Calculated properties

YbNaFr₂Cl₆ (Fm-3m, no. 225)
functional: r2SCAN+rVV10
Yb 5d electron count per atom (filled states): 2.0
Yb 4f electron count per atom (filled states): 13.1
normalized first moment of the occupied Yb 4f projected density of states about the VBM: -1.41 eV
Cl 3p electron count per atom (filled states): 5.6
normalized first moment of the occupied Cl 3p projected density of states about the VBM: -1.05 eV

Sc₄SiS₂ (Cmcm, no. 63)
functional: DFT-r2SCAN
Sc 3d electron count per atom (filled states): 2.0
Sc 3d-band center vs. E_F (occupied states): -2.38 eV
Si 3p electron count per atom (filled states): 3.4
Si 3p-band center vs. E_F (occupied states): -2.29 eV
S 3p electron count per atom (filled states): 4.7
S 3p-band center vs. E_F (occupied states): -5.43 eV

PdNTe (P2₁/c, no. 14)
functional: r2SCAN+rVV10
Te 5p electron count per atom (filled states): 4.0
Te 5p-band center vs. E_F (occupied states): -3.85 eV

NiCu2Zn (C2/m)
functional: DFT-r2SCAN
Ni 3d electron count per atom (filled states): 9.0
Ni 3d-band center vs. E_F (occupied states): -1.57 eV
Cu 3d electron count per atom (filled states): 9.8
Cu 3d-band center vs. E_F (occupied states): -3.16 eV
Zn 3d electron count per atom (filled states): 10
Zn 3d-band center vs. E_F (occupied states): -7.62 eV

CdLi₂GeCl₆ (R3, no. 146)
functional: DFT-r2SCAN
Cd 4d electron count per atom (filled states): 10
normalized first moment of the occupied Cd 4d projected density of states about the VBM: -7.45 eV
Ge 4s electron count per atom (filled states): 2.0
normalized first moment of the occupied Ge 4s projected density of states about the VBM: -5.48 eV
Ge 4p electron count per atom (filled states): 1.4
Cl 3p electron count per atom (filled states): 5.6

Nb₂Tl₅S₄Br₉ (Immm, no. 71)
functional: r2SCAN+rVV10
Tl 6s electron count per atom (filled states): 2.0
normalized first moment of the occupied Tl 6s projected density of states about the VBM: -4.23 eV
Tl 6p electron count per atom (filled states): 0.8
Nb 4d electron count per atom (filled states): 3.9
S 3p electron count per atom (filled states): 4.1
Br 4p electron count per atom (filled states): 5.3

Rh₄ZrCa₃ (P4/mmm, no. 123)
functional: DFT-r2SCAN
Zr 4d electron count per atom (filled states): 2.9
Zr 4d-band center vs. E_F (occupied states): -2.86 eV
Rh 4d electron count per atom (filled states): 8.7
Rh 4d-band center vs. E_F (occupied states): -1.92 eV

C₂₆H₂₄N₂O₄ (P-1, no. 2)
functional: r2SCAN+rVV10
C 2p electron count per atom (filled states): 2.8
normalized first moment of the occupied C 2p projected density of states about the VBM: -4.33 eV
H 1s electron count per atom (filled states): 0.7
normalized first moment of the occupied H 1s projected density of states about the VBM: -5.34 eV
O 2p electron count per atom (filled states): 4.7
normalized first moment of the occupied O 2p projected density of states about the VBM: -3.07 eV

Ru₄Sc₅La (P4/mmm, no. 123)
functional: DFT-r2SCAN
La 5d electron count per atom (filled states): 2.6
La 5d-band center vs. E_F (occupied states): -1.03 eV
La 4f electron count per atom (filled states): 0.1
La 4f-band center vs. E_F (occupied states): -0.63 eV
Sc 3d electron count per atom (filled states): 1.8
Sc 3d-band center vs. E_F (occupied states): -1.76 eV

manganese monogermanide (MnGe) (P6₃/mmc, no. 194)
functional: DFT-r2SCAN
Mn 3d electron count per atom (filled states): 5.7
Mn 3d-band center vs. E_F (occupied states): -2.76 eV
Ge 4s electron count per atom (filled states): 1.6
Ge 4s-band center vs. E_F (occupied states): -8.70 eV
Ge 4p electron count per atom (filled states): 3.1
Ge 4p-band center vs. E_F (occupied states): -2.89 eV

V₂Te₃ (R-3c, no. 167)
functional: DFT-r2SCAN
V 3d electron count per atom (filled states): 3.9
V 3d-band center vs. E_F (occupied states): -1.58 eV
Te 5s electron count per atom (filled states): 1.8
Te 5s-band center vs. E_F (occupied states): -11.30 eV
Te 5p electron count per atom (filled states): 4.5
Te 5p-band center vs. E_F (occupied states): -2.95 eV

WMnZn₂N₄ (I-42m, no. 121)
functional: DFT-r2SCAN
N 2p electron count per atom (filled states): 4.5
normalized first moment of the occupied N 2p projected density of states about the VBM: -4.22 eV

AlCo₂Ho₆ (Immm, no. 71)
functional: DFT-r2SCAN
Ho 5d electron count per atom (filled states): 2.1
Ho 5d-band center vs. E_F (occupied states): -1.52 eV
Co 3d electron count per atom (filled states): 8.0
Co 3d-band center vs. E_F (occupied states): -1.63 eV
Al 3p electron count per atom (filled states): 2.5
Al 3p-band center vs. E_F (occupied states): -1.69 eV

La2Ir4ZnP3 (P-4m2)
functional: DFT-r2SCAN
Zn 3d electron count per atom (filled states): 9.9
Zn 3d-band center vs. E_F (occupied states): -7.85 eV
P 3p electron count per atom (filled states): 3.5
P 3p-band center vs. E_F (occupied states): -5.31 eV

SrCaPdAg (F-43m)
functional: DFT-r2SCAN
Pd 4d electron count per atom (filled states): 9.7
Pd 4d-band center vs. E_F (occupied states): -2.66 eV
Ag 4d electron count per atom (filled states): 9.9
Ag 4d-band center vs. E_F (occupied states): -5.20 eV

AlNb₅Ta₂ (I4/mmm, no. 139)
functional: DFT-r2SCAN
Ta 5d electron count per atom (filled states): 3.9
Ta 5d-band center vs. E_F (occupied states): -1.78 eV
Nb 4d electron count per atom (filled states): 4.3
Nb 4d-band center vs. E_F (occupied states): -1.77 eV
Al 3p electron count per atom (filled states): 2.3
Al 3p-band center vs. E_F (occupied states): -2.53 eV

UHSe (P-6m2)
functional: DFT-r2SCAN
U 6d electron count per atom (filled states): 2.2
U 5f electron count per atom (filled states): 3.1
U 5f-band center vs. E_F (occupied states): -0.56 eV
H 1s electron count per atom (filled states): 1.1
H 1s-band center vs. E_F (occupied states): -4.50 eV
Se 4p electron count per atom (filled states): 4.3

half-Heusler LiInGe (F-43m)
functional: DFT-r2SCAN
In 5s electron count per atom (filled states): 1.1
In 5s-band center vs. E_F (occupied states): -6.55 eV
In 5p electron count per atom (filled states): 2.0
In 5p-band center vs. E_F (occupied states): -4.08 eV
Ge 4s electron count per atom (filled states): 1.3
Ge 4s-band center vs. E_F (occupied states): -9.12 eV

Cs3Ag2ScF9 (P-3m1)
functional: DFT-r2SCAN
F 2p electron count per atom (filled states): 5.7
F 2p-band center vs. E_F (occupied states): -3.82 eV

Fe₂Ti₃WP₆O₂₄ (P1, no. 1)
functional: r2SCAN+U
P 3p electron count per atom (filled states): 1.0
normalized first moment of the occupied P 3p projected density of states about the VBM: -7.66 eV
O 2p electron count per atom (filled states): 5.0
normalized first moment of the occupied O 2p projected density of states about the VBM: -5.43 eV

ZnGdAsO (P4/nmm, no. 129)
functional: DFT-r2SCAN
Gd 5d electron count per atom (filled states): 1.4
normalized first moment of the occupied Gd 5d projected density of states about the VBM: -4.44 eV
Gd 4f electron count per atom (filled states): 7.1
normalized first moment of the occupied Gd 4f projected density of states about the VBM: -4.90 eV
Zn 3d electron count per atom (filled states): 10
normalized first moment of the occupied Zn 3d projected density of states about the VBM: -7.51 eV

GaAu₆Cu₅ (Immm, no. 71)
functional: DFT-r2SCAN
Ga 4p electron count per atom (filled states): 2.6
Ga 4p-band center vs. E_F (occupied states): -4.47 eV

MnNbB₃ (Cmcm, no. 63)
functional: DFT-r2SCAN
Nb 4d electron count per atom (filled states): 4.1
Nb 4d-band center vs. E_F (occupied states): -4.62 eV
Mn 3d electron count per atom (filled states): 5.7
Mn 3d-band center vs. E_F (occupied states): -2.77 eV
B 2p electron count per atom (filled states): 2.5
B 2p-band center vs. E_F (occupied states): -5.71 eV

PtNi₂Ag₂O₆ (C2/m, no. 12)
functional: r2SCAN+U
O 2p electron count per atom (filled states): 5.0
O 2p-band center vs. E_F (occupied states): -3.91 eV